First-principles data

We ran r2SCAN+rVV10 on ZnIn3N4 [#215] and found that its cell volume V (Z = 1) is 116.2 Å³.
When HfPtO4 [#109] is calculated with HSEsol, the cell volume V is 274.8 Å³ and the number of formula units Z is 4.
We ran PBEsol on Sn3SiO [#63] and found that its cell volume V is 399.8 Å³ and its number of atoms in the cell is 20.
When Ba5Bi5O13 [#5] is calculated with r²SCAN, the volume of the unit cell is 1683 Å³ and the number of atoms in the cell is 92.
When TaW5 [#65] is calculated with r²SCAN, the volume of the conventional unit cell (12 atoms) is 194.2 Å³ and the volume per atom is 16.18 Å³.
We ran r²SCAN on CdZrO3 (cadmium zirconate) [#221] and found that its cell volume (Z = 1) is 69.10 Å³.
We ran rev-vdW-DF2 on ordered Sn0.25Ge0.75 [#156] and found that its unit cell volume (4 atoms) is 108.5 Å³.
We ran Stillinger-Weber (force field) on Cd2SeS [P-4m2] and found that its volume of the conventional unit cell is 104.9 Å³ and its number of formula units Z is 1.
We ran r²SCAN on Mn2P (dimanganese phosphide) [#140] and found that its cell volume V is 126.9 Å³, its number of atoms in the cell is 12 and its volume per atom is 10.58 Å³.
We ran r²SCAN on ordered K0.5Li0.5PuS2 [#63] and found that its unit cell volume (32 atoms) is 792.3 Å³ and its volume per atom is 24.76 Å³.
When Co4Fe [#166] is calculated with PBEsol, the unit cell volume (hexagonal axes, Z = 3) is 158.6 Å³.
When NbTeF2 [#123] is calculated with PBE, the unit cell volume is 92.58 Å³ and the number of atoms in the cell is 4.
When YCr2Si2 [#139] is calculated with r2SCAN+rVV10, the unit cell volume is 168.0 Å³ and the number of formula units Z is 2.
We ran r2SCAN+D4 on TiS3 [P21/m] and found that its cell volume is 149.6 Å³, its number of atoms in the cell is 8 and its volume per atom is 18.70 Å³.
When ScPtZn [#107] is calculated with r²SCAN, the unit cell volume (6 atoms) is 99.60 Å³ and the volume per atom is 16.60 Å³.
We ran PBEsol on AuIn2Sn [#164] and found that its volume of the conventional unit cell (Z = 3) is 295.3 Å³ and its volume per atom is 24.61 Å³.